DFT results

Compound	Theory	Remark	Result
C2/m CuAl(001) on I-42m Cu2CdGeTe4(001)	r2SCAN+rVV10	this method failed a lab check: work of separation	work of separation 1.26 J/m²
R3m NiS(11-20) on Pnma Ir2Si(001)	r2SCAN+rVV10	-	work of separation 2.79 J/m²; shortest distance across 2.19 Å; contact potential 0.39 eV
cubic MgAu(111) on top of tetragonal iron platinum (101)	r2SCAN+rVV10	-	work of separation 2.55 J/m²; shortest distance across 2.64 Å; contact potential -0.455 eV
rhombohedral antimony(0001) on top of hexagonal dihafnium sulfide (0001)	r2SCAN+rVV10	-	work of separation 2.40 J/m²; shortest distance across 2.87 Å; contact potential -0.04 eV
P63/mmc Hf(0001) on Pn-3m Ag2O(110)	r2SCAN+rVV10	this method failed a lab check: work of separation	work of separation 6.26 J/m²
trigonal silver subfluoride (01$\bar{1}$1) on top of cubic indium phosphide (110)	r2SCAN+rVV10	this method failed a lab check: work of separation	work of separation 1.07 J/m²
tetragonal Cu$_2$HgSiTe$_4$(110) on top of hexagonal tungsten diselenide (0001)	r2SCAN+rVV10	-	work of separation 0.21 J/m²; shortest distance across 2.47 Å; interface dipole 0.59 eV
cubic silicon(100) on top of tetragonal Sr$_2$ZnN$_2$(110), lattice match 3	r2SCAN+rVV10	-	work of separation 1.78 J/m²; shortest distance across 1.74 Å; interface dipole 2.34 eV
cubic barium fluoride (111) on top of cubic lithium chloride (100)	r2SCAN+rVV10	-	work of separation 0.484 J/m²; shortest distance across 1.92 Å; interface dipole -1.11 eV
tetragonal CuMnAs(100) on top of trigonal CaMg$_2$As$_2$(0001)	r2SCAN+rVV10	this method failed a lab check: work of separation	work of separation 1.18 J/m²
F-43m CdSe(110) on P3221 SiO2(01-11)	r2SCAN+rVV10	-	work of separation 0.211 J/m²; shortest distance across 2.14 Å; interface dipole 0.258 eV
body-centered tetragonal indium(110) on top of A15 trichromium silicide (110), lattice match 4	r2SCAN+rVV10	-	work of separation 3.07 J/m²; shortest distance across 2.64 Å; contact potential -0.139 eV
c-BN(110) on top of orthorhombic germanium selenide (001)	r2SCAN+rVV10	-	work of separation 0.40 J/m²; shortest distance across 2.21 Å; interface dipole 0.81 eV
bcc radium(110) on top of L10 platinum manganese (110)	r2SCAN+rVV10	-	work of separation 1.83 J/m²; shortest distance across 3.03 Å; contact potential -2.22 eV
cubic gallium antimonide (110) on top of orthorhombic calcium metaborate (001)	r2SCAN+rVV10	-	work of separation 0.33 J/m²; shortest distance across 1.99 Å; interface dipole 1.33 eV
tetragonal FeNi(001) on top of tetragonal barium titanate (100)	r2SCAN+rVV10	this method failed a lab check: work of separation	work of separation 2.16 J/m²
cubic barium oxide (100) on top of β-Ba$_2$TiO$_4$(001)	r2SCAN+rVV10	-	work of separation 0.616 J/m²; shortest distance across 2.57 Å; interface dipole 0.198 eV
cubic lithium chloride (100) on top of orthorhombic strontium stannate (010)	r2SCAN+rVV10	-	work of separation 0.750 J/m²; shortest distance across 1.83 Å; interface dipole 2.09 eV
Fm-3m Co2FeAl(111) on I-42m Ag2BaGeS4(100)	r2SCAN+rVV10	this method failed a lab check: work of separation	work of separation 1.98 J/m²
chalcopyrite silver aluminum telluride (110) on top of trigonal praseodymium(III) oxide (01$\bar{1}$1)	r2SCAN+rVV10	-	work of separation 0.994 J/m²; shortest distance across 1.75 Å; interface dipole 1.61 eV
cubic silicon(111) on top of rhombohedral iridium trifluoride (0001)	r2SCAN+rVV10	-	work of separation 4.04 J/m²; shortest distance across 1.66 Å
cubic potassium bromide (110) on top of tetragonal HgCdTe$_2$(100) [zincblende (110)], lattice match 2	r2SCAN+rVV10	-	work of separation 0.469 J/m²; shortest distance across 2.84 Å; interface dipole -1.27 eV
Fm-3m Al(100) on Pmmm KAuO2(010)	r2SCAN+rVV10	this method failed a lab check: work of separation	work of separation 0.218 J/m²
hexagonal tungsten diselenide (0001) on top of orthorhombic palladium tetrafluoride (100), lattice match 2	r2SCAN+rVV10	-	work of separation 0.868 J/m²; shortest distance across 2.66 Å; interface dipole -4.97 eV